HSE06+D3 predicts that BaCu2TeSe (space group Pnma) has a cell volume V of 448.2 Å³ and a number of atoms in the cell of 20.